Calculated properties

## rock-salt RbH (Fm-3m)
LDA results
conventional cell volume (Z = 4): 196.0 Å³

## Sn2GeSi2 (R3m)
PET-MAD-S 1.6 (machine-learned potential) results
conventional cell volume (hexagonal axes): 793.7 Å³
number of formula units Z: 6

## ZnSi2C2 (R-3m)
r²SCAN results
conventional cell volume (hexagonal axes, Z = 3): 187.3 Å³
volume per atom: 12.49 Å³

## BaTi₂SnO₆ (P4/mmm, #123)
PBEsol results
conventional cell volume (10 atoms): 121.9 Å³

## Pb₂Sn₂SeSTe₂ (Pm, #6)
PBE results
conventional cell volume: 247.9 Å³
number of atoms in the cell: 8

## Ga₇NP₆ (R3m, #160)
r²SCAN results
conventional cell volume (hexagonal axes, Z = 3): 796.4 Å³
volume per atom: 18.96 Å³

## KInO₂ (P6₃/mmc, #194)
PBEsol results
conventional cell volume: 115.5 Å³
number of formula units Z: 2

## ordered SnS₁.₅Se₀.₅ (C2/m, #12)
rev-vdW-DF2 results
conventional cell volume (24 atoms): 584.0 Å³

## Mo₂RhPt (P3m1, #156)
PBE results
conventional cell volume: 123.1 Å³
number of atoms in the cell: 8

## Y₃Sb₂Te (P3̄m1, #164)
PET-OMat-S (machine-learned potential) results
conventional cell volume: 178.8 Å³
number of formula units Z: 1

## Ga2RuOS2 (Pc)
r2SCAN+rVV10 results
conventional cell volume: 402.5 Å³
number of formula units Z: 4
volume per atom: 16.77 Å³

## CaCo2Ge2 (I4/mmm)
PBEsol results
conventional cell volume (10 atoms): 156.4 Å³
volume per atom: 15.64 Å³

## ZnAl (Cm, #8)
PBE results
conventional cell volume (12 atoms): 191.1 Å³

## Nb3Zn (Pm-3n)
WC results
conventional cell volume: 133.5 Å³
number of atoms in the cell: 8
volume per atom: 16.69 Å³

## AgCuSnBi (P3m1, #156)
PET-OMat-S (machine-learned potential) results
conventional cell volume: 92.61 Å³
number of formula units Z: 1

## Mn₂AuC (C2/m, #12)
r²SCAN results
conventional cell volume: 97.55 Å³
number of formula units Z: 2